| Formula | Space group | Case | Method | Remark | Result |
|---|---|---|---|---|---|
| KYCdSe3 | Cmcm | - | r²SCAN+rVV10 | - | energy above the ground-state hull 51 meV atom⁻¹; energy of cohesion 4.01 eV per atom; calculated density 4.68 g/cm³ |
| CuSi2N3 | Cc, monoclinic | - | DFT (r2SCAN) | - | high-frequency dielectric constant ε_∞ (r2SCAN) 5.70 |
| MgMnTi(PO4)3 | Cc | - | r²SCAN+U | - | elastic stiffness C46 -9.8 GPa |
| C7H12AgBrN2O7S | P-1 | - | r²SCAN+rVV10 | - | silver electric field gradient (V_zz) -19.8 ×10²¹ V/m²; η of the EFG at Ag 0.52; sulfur electric field gradient (V_zz) 1.20 ×10²¹ V/m²; η of the EFG at S 0.04; S NQCC (absolute value) 2.02 MHz; highest S NQR frequency 1.01 MHz |
| hexagonal GaN (11-20) on top of tetragonal CuBSe2 (101) | - | - | r²SCAN+rVV10 | - | W_sep 1.17 J m⁻²; shortest film–substrate distance 1.94 Å; interfacial dipole energy -0.187 eV |
| Ba3Mn2IrO9 (barium manganese iridium oxide) | R-3m, rhombohedral | - | r²SCAN+U | - | density-of-states mass of conduction electrons 4.2 mₑ; effective density of states for electrons at T = 300 K 2.2e+20 cm^-3; ΔE to next CB (same spin) 0.49 eV; m_h 6.5 mₑ; hole DOS mass m_dh 8.0 mₑ; valence-band effective DOS at 300 K 5.6e+20 cm^-3 |
| Co2NiInN (cobalt nickel indium nitride) | P4/mmm, tetragonal | - | DFT (r2SCAN) | - | absorption cross section per unit volume of a small sphere in water from 400 to 700 nm 13 μm²/μm³; absorption cross section per unit volume of a small sphere in water from 700 to 1350 nm 5.9 μm²/μm³ |
| Ti-Ni-Rh compound Ti2Ni2Rh | P4/mbm, tetragonal | - | DFT (r2SCAN) | - | ε_1 at 633 nm 9.1; optical dielectric constant (imaginary part, 633 nm) 22 |
| La-Ru-Ga compound LaRu2Ga2 | I4/mmm, tetragonal | - | DFT (r2SCAN) | - | elastic stiffness C11 115 GPa; elastic stiffness C12 114 GPa; elastic stiffness C13 91.6 GPa; elastic stiffness C33 142 GPa; elastic stiffness C44 12.1 GPa; elastic stiffness C66 64.2 GPa |
| Y6BiSb5 (yttrium bismuth antimonide) | C2/m, monoclinic | - | r²SCAN+rVV10 | - | Sb 5s-band center vs. E_F (occupied states) -9.16 eV; 5p-projected electron count per Sb site in the occupied bands 3.9; Sb 5p-band center vs. E_F (occupied states) -2.30 eV |
| MnF3 | P-1 | - | r²SCAN+U | - | m_e* (6° from [1−10]) 0.89 mₑ; m_e* (9° from [110]) 1.4 mₑ; electron mass 5° off the ab-plane normal 2.0 mₑ |
| junction between Si0.375Ge0.625 and Si0.90625Ge0.09375 on a (001) Si substrate | - | - | HSE06 + SOC | - | conduction band offset of Si0.90625Ge0.09375 with respect to Si0.375Ge0.625 -0.202 eV; valence band offset of Si0.375Ge0.625 with respect to Si0.90625Ge0.09375 0.556 eV; calculated bandgap of Si0.375Ge0.625 0.693 eV; calculated bandgap of Si0.90625Ge0.09375 1.05 eV |
| Sr-Ca-Y-Pd compound SrCa2YPd | P4/mmm, tetragonal | - | DFT (r2SCAN) | - | CIELAB lightness 84; CIELAB a* (+ red, − green) -1; CIELAB b* 6; chroma in the CIE L*a*b* colour space 7 |
| Pd (111) bonded to SrVO3 (110) | - | - | r²SCAN+rVV10 | - | W_sep 1.31 J m⁻²; interfacial work of adhesion (bounded above by 2γ of the metal) 1.31 J m⁻²; contact angle θ 108 °; interfacial distance 1.81 Å |
| Rb2CdZn2S4 (rubidium cadmium zinc sulfide) | C2/m, monoclinic | - | hybrid DFT (HSE06) | - | calculated minimum direct band gap 3.01 eV; calculated band gap with SOC 3.01 eV |
| TaAlB (tantalum aluminum boride) | Cmcm, orthorhombic | - | DFT (r2SCAN) | - | DOS at the Fermi level (SOC included) 0.33 per eV per atom; SOC-corrected cohesive energy 6.32 eV per atom |
| GaIn3P3As | Cm, monoclinic | on the lattice of In3GaP3Sb | DFT-PBEsol | doubtful: the gap is so narrow that the bands may be crossed or inverted | calculated smallest direct gap 0.031 eV |
| YAgSe2 (yttrium silver selenide) | P-421m, tetragonal | - | DFT (r2SCAN) | - | effective mass of conduction electrons within the a–b plane 0.47 mₑ; electron effective mass along c 0.37 mₑ |
| CuGePS | R3m | Cu on Ge's site | r²SCAN with HSE06 band edges | further charges may be stable | number of unpaired electrons per defect of charge -1 0.00; number of unpaired electrons per defect of charge -2 1; number of unpaired electrons per defect of charge -3 0.00 |
| Rb3LaNp2Te6 (rubidium lanthanum neptunium telluride) | C2/m, monoclinic | - | r²SCAN+rVV10 | - | energy above the ground-state hull 1 meV atom⁻¹; energy of cohesion 4.17 eV per atom; calculated density 5.75 g/cm³ |
| Ag2NiAlF7 (silver nickel aluminum fluoride) | Imma, orthorhombic | - | r²SCAN+U | - | elastic stiffness C44 40.9 GPa; elastic stiffness C55 29.3 GPa; elastic stiffness C66 21.3 GPa |
| BaMn2O4 (barium manganese oxide) | P21/m, monoclinic | (010) surface plane | r²SCAN+rVV10 | - | surface ionisation energy 3.40 eV |
| cubic ScAl3 (110) on top of hexagonal LiO (10-10) | - | - | r²SCAN+rVV10 | - | shortest film–substrate distance 1.79 Å; interfacial dipole energy 2.43 eV |
| Nb5Se4 | I4/m | dilute Mn solute | DFT (r2SCAN) | it replaces Nb | dissolution energy at saturation 0.48 eV; misfit volume ΔV 0.6 Å³ per solute atom; impurity moment μ_imp 3.8 μB |